Compound; Space group; System; Functional; Remark; Electron work function [eV]
RuLa5Te2(1 1 0) surface; #55; top layer half a plane of Te, then 2 La; r²SCAN+rVV10; -; 2.90
ternary skutterudite Rh2Ge3Se3(01-12) surface; -; top layer Ge, then Ge2Se2; DFT-r2SCAN; -; 4.65
AgPd2Sc4; -; thin film exposing the (0001) face, about 15 Å thick (on the ordered crystal's own axes), with Lu for the outermost Sc; DFT-HSE06; -; 2.58
Sn4Zr3Er2(0001) surface; #193; -; DFT-r2SCAN; -; 3.52
GaMnB(0 1 0) surface; #65; -; DFT-r2SCAN; -; 4.48
AgPd5P(1 0 0) surface; #123; top layer half a plane of Pd2Ag, then Pd3P; DFT-r2SCAN; -; 4.50
Ga2Ru2Ti(0 0 1) surface; #139; -; DFT-r2SCAN; -; 3.62
Ir2SrAs2(0 0 1) surface; #139; top layer Sr, then As; DFT-r2SCAN; -; 3.00
ZrHfSSe3; -; neutral Se vacancy (V_{Se}) (site 1 of 3) in a sheet, 48-atom cell; DFT-PBEsol; -; 5.01
RuPtNi2; P4/mmm; (110) surface, 11.2 Å film; DFT-PBEsol; -; 5.24
ordered W0.25Mo0.75(1 1 0) surface; #225; 6.7 Å film; DFT-HSE06; doubtful; 4.94
RhMnSb(1 1 0) surface; #216; 10.6 Å film; vdW-DF2; -; 4.74